DFT results

We ran DFT-HSE06 on NaLa$_{2}$TlTe$_{4}$ (P2/m, no. 10) and found that its cell volume V is 294.2 Å³ and its number of formula units Z is 1.
We ran DFT-PBEsol on GaP (R-3m, no. 166) and found that its cell volume V (hexagonal axes, 12 atoms) is 241.9 Å³.
When HfSn$_{2}$GeO$_{8}$ (Cmm2, no. 35) is calculated with SevenNet-0 (machine-learned potential), the cell volume V (24 atoms) is 285.0 Å³.
When alpha-GaF$_{3}$ is calculated with PET-OMAD-S (machine-learned potential), the cell volume V (hexagonal axes, 24 atoms) is 284.2 Å³ and the volume per atom is 11.84 Å³.
When Hf$_{3}$N$_{2}$Te (P6$_{3}$/mmc, no. 194) is calculated with DFT-r2SCAN, the cell volume V (12 atoms) is 179.5 Å³.
We ran PET-OMat-S (machine-learned potential) on Hf2ZrMoC4 (Pmmm) and found that its cell volume V is 96.15 Å³ and its number of atoms in the cell is 8.
We ran DFT-PBEsol on Ba$_{2}$Sr$_{8}$Mg (C2/m, no. 12) and found that its cell volume V is 1089 Å³ and its number of atoms in the cell is 22.
We ran DFT-r2SCAN on Pb3CdSe2Te2 (C2/m) and found that its cell volume V is 486.5 Å³ and its number of atoms in the cell is 16.
When Zn2OSe (I-42d) is calculated with DFT-HSE06, the cell volume V (16 atoms) is 267.4 Å³.
We ran DFT-r2SCAN on Au6SnSb (Fm-3m) and found that its cell volume V (Z = 4) is 616.6 Å³ and its volume per atom is 19.27 Å³.
When hcp Cu is calculated with GFN1-xTB (tight binding), the cell volume V is 28.00 Å³ and the number of atoms in the cell is 2.
We ran mBEEF on SrMgGa2 (Fm-3m) and found that its cell volume V (16 atoms) is 390.9 Å³.